DFT results

- HfGe in Fm-3m: r2SCAN total magnetic moment 0.00 μB/formula unit
- TlCo3Mn2 in Cmmm: HISS (remark: doubtful: it relaxed to a cell whose proportions differ from the given one's by over 8%; another spin order may be lower) total spin moment 14.22 μB/formula unit
- IrRu3Pt2Mg2O16 in Imm2: r2SCAN magnetic moment 0.00 μB per formula unit
- PbCuO4H4 in P1: r2SCAN (remark: the magnetic order is undecided) magnetic moment 1.0 μB/formula unit
- ScFeP in Pnma: r2SCAN net magnetic moment 2.01 μB/formula unit
- CuTl2RbCl5 in I422: r²SCAN+U+rVV10 magnetic moment 0.00 μB per formula unit
- ZnO in F-43m: r²SCANh total spin moment 0.00 μB/formula unit
- orthorhombic VInO4: r2SCAN net magnetic moment 0.00 μB/formula unit
- MgCd15Zn16Se32 in I-4m2: HSEsol magnetic moment 0.00 μB/formula unit
- Be4ZrHf in P6/mmm: PBEsol total magnetic moment 0.00 μB per formula unit
- V2OS3 in Pm: r²SCAN+rVV10 (remark: the magnetic order is undecided) total spin moment 0.00 μB/formula unit
- Ba3Ge4 in Cmcm: r2SCAN total magnetization 0.00 μB per formula unit
- Na3Fe2ZnF9 in P4/mmm: PBE+U magnetic moment 0.00 μB per formula unit
- VSiTe3 in P-1: r²SCAN+rVV10 net moment m per formula unit 2.02 μ_B
- Ca2Pd4Ge3 in Cmce: r2SCAN total magnetization 0.00 μB per formula unit
- Zn5CoO6 in Cm: HSE06 (remark: not the ground state) magnetic moment 3.0 μB/formula unit
- TlCdVF6 in P42nm: r2SCAN (remark: another spin order may be lower) magnetic moment per formula unit 2.00 μB
- Fe4NaSb12 in Im-3: PBE (remark: other calculations of this phase find no net moment) net moment per formula unit 2.98 μB
- Cr6Cd2BaO12 in P-6: r2SCAN (remark: another spin order may be lower) magnetic moment 17.98 μB per formula unit
- RuV2Ge in Ama2: r2SCAN (remark: the magnetic order is undecided) total magnetic moment 0.00 μB/formula unit
- Bi2AuHf5 in Pnma: r²SCAN+rVV10 magnetic moment 0.00 μB/formula unit
- ZnMn2V in P4/mmm: EV93 (remark: doubtful; other calculations of this phase find no net moment) total magnetic moment 2.95 μB/formula unit
- Be2SiON2 in Cmc21: r2SCAN total spin moment 0.00 μB per formula unit
- Pu2ThO6 in P-3m1: r²SCAN+U net magnetic moment 0.00 μB per formula unit
- Fe2C in Pnnm: HSE06 magnetic moment 4.58 μB/formula unit
- MoCoLiCl6 in P321: r²SCAN+U+rVV10 magnetic moment 0.00 μB per formula unit
- MnNiCl6 in P-31m: MS2 (remark: another spin order may be lower) net moment 5.00 μB/formula unit
- Ti2CsCl7 in P2/c: r2SCAN net magnetic moment 0.00 μB/formula unit
- Cd5Al6O14 in Cmc21: r2SCAN total magnetic moment per formula unit 0.00 μB
- GdFeO3 in Pnma: r²SCAN+D3 (remark: in its own antiferromagnetic order) magnetic moment 0.00 μB per formula unit
- NiPd2O5 in P21/c: r²SCAN+U magnetic moment 0.00 μB per formula unit
- Re4MoWC4 in P-6m2: r2SCAN magnetic moment 0.00 μB per formula unit